{"compound": "tetragonal Nb2NiRuSn2", "space_group": "I-42d", "method": "r2SCAN meta-GGA", "mean electronic permittivity": 24.43}
{"compound": "CdGeP2 chalcopyrite", "method": "r2SCAN meta-GGA", "mean electronic permittivity": 10.84, "lab value": "electronic permittivity = 9.85 (chalcopyrite)"}
{"compound": "hexagonal K4I2O9", "space_group": "P63/mmc", "method": "r2SCAN meta-GGA", "mean electronic permittivity": 2.59}